r2SCAN run on ordered Mg0.8Zn0.2 [No. 87] finished: maximum ρλ over the transport axes = 11.5 ×10⁻¹⁶ Ω m²
r2SCAN+rVV10 shifted to the HSE06 gap run on AgCeCl6 [No. 12] finished: theoretical onset energy in excess of the band gap E_g = 0.18 eV, E_onset (direct absorption, α = 10/μm) = 1.59 eV, direct absorption coefficient at 589 nm = 1.4 per μm, maximum theoretical PV efficiency for a 0.5-micrometer-thick absorber (direct absorption only) = 19.6 %
r2SCAN+rVV10 run on a-Si0.74Al0.26O0.99N0.58 (remark: a learned potential made the glass; this method failed its lab check; its conductivities tend to be low) finished: κ_AF(100 K) = 0.468 W/m·K, κ_AF(150 K) = 0.726 W/m·K, κ_AF(200 K) = 0.920 W/m·K, κ_AF(250 K) = 1.06 W/m·K, κ_AF(400 K) = 1.32 W/m·K, κ_AF(500 K) = 1.41 W/m·K
BEEF-vdW run on Cu3AsTe4 [No. 121] finished: D(E) averaged from about 0.2 eV below to about 0.2 eV above E_F = 0.374 states/eV per atom
r2SCAN run on LuHS [No. 187] finished: conduction-band density-of-states effective mass = 0.32 m_e, 300 K effective density of conduction-band states N_C = 4.4e+18 cm^-3, energy separation to the next conduction band = 2.23 eV, hole effective mass = 0.23 m_e, effective hole mass for density of states calculations = 0.30 m_e, N_V (300 K) = 4e+18 cm^-3
r2SCAN run on 6H-MoCr2Ba3O9 finished: Θ_CW = -408 K
r2SCAN+rVV10 run on K2CdZrSe4 [P2/m] finished: conduction-band density-of-states effective mass = 1.3 m_e, 300 K effective density of conduction-band states N_C = 3.7e+19 cm^-3, energy separation to the next conduction band = 0.74 eV, hole effective mass = 0.57 m_e, effective hole mass for density of states calculations = 0.94 m_e, N_V (300 K) = 2.3e+19 cm^-3
r2SCAN+U run on MoAc2LiO6 [No. 14] finished: number of 2p electrons per oxygen atom in filled states = 4.8, DOS-weighted average of E − E_VBM over occupied O 2p states = -3.61 eV